DFT results

With r2SCAN+rVV10 with HSE06 band edges, we obtain for a Si-for-Ga substitution in 2H-gallium antimonide (growth conditions giving the lowest defect formation energy) a formation energy with Fermi level in mid gap of 0.89 eV.
With r2SCAN+rVV10 with HSE06 band edges, we obtain for a H interstitial defect in Ga2Te5 (digallium pentatelluride) in #36 (growth conditions giving the lowest defect formation energy) a formation energy with Fermi level in mid gap of 1.40 eV.